When MnCo2Sn (space group Fm-3m) (+3% uniaxial strain along [110]) is calculated with PBEsol, the orbital moment m$_{orb}$ of the most strongly magnetic element is 0.020 μ_B, the strain energy per atom is 7.964 meV/atom and the uniaxial stress (+ tensile, − compressive) is 6.843 GPa. We ran PBEsol on cubic MoMnIrGe (space group No. 216) (+2% [001] uniaxial strain) (remark: doubtful) and found that its orbital moment m$_{orb}$ of the most strongly magnetic element is 0.055 μ_B, its strain energy per atom is 3.299 meV/atom and its uniaxial stress (+ tensile, − compressive) is 3.822 GPa. When tetragonal Ru$_{2}$CoPt$_{4}$Cu (space group No. 123) ((001) biaxial strain, ε$_{∥}$ = -1.5%, ε$_{⊥}$ = 0) is calculated with r2SCAN (remark: doubtful), the orbital moment m$_{orb}$ of the most strongly magnetic element is 0.073 μ_B, the strain energy per atom is 10.07 meV/atom and the average in-plane stress (σ$_{xx}$ + σ$_{yy}$)/2 (tensile > 0) is -7.831 GPa.